Calculated properties

## La₂Co₄Ge₃As (Amm2)
MACE-MPA-0 (machine-learned potential) results
minimum optical phonon frequency ω_min at the Γ point (imaginary modes negative): 79.32 1/cm

## CaAl₂SiSn (P3m1)
HSE06 results
minimum optical phonon frequency ω_min at the Γ point (imaginary modes negative): 76.36 1/cm

## gallium arsenide (P4₂/mnm), +1.2% (001) biaxial strain
PET-OMat-S (machine-learned potential) results
minimum optical phonon frequency ω_min at the Γ point (imaginary modes negative): 29.37 1/cm

## Ca₂HgO₂Cl₂ (C2/m)
MACE-MPA-0+D3(BJ) (machine-learned potential) results
minimum optical phonon frequency ω_min at the Γ point (imaginary modes negative): 57.89 1/cm

## lead diselenide (Pa3̄)
SevenNet-0 (machine-learned potential) results
minimum optical phonon frequency ω_min at the Γ point (imaginary modes negative): 17.64 1/cm

## Fr₂NaGaCl₅F (I4mm)
r²SCAN+D3(BJ)-ATM results
minimum optical phonon frequency ω_min at the Γ point (imaginary modes negative): 26.08 1/cm
mean electronic dielectric constant ε_∞: 2.860
isotropically averaged refractive index n(λ → ∞): 1.691
refractive index difference n_e − n_o: -0.021

## Ga₂Si₂O₇ (C2/m)
SevenNet-l3i5 (machine-learned potential) results
minimum optical phonon frequency ω_min at the Γ point (imaginary modes negative): 84.14 1/cm

## CsGeSbBr₆ (P312)
MACE-MPA-0 (machine-learned potential) results
minimum optical phonon frequency ω_min at the Γ point (imaginary modes negative): -37.62 1/cm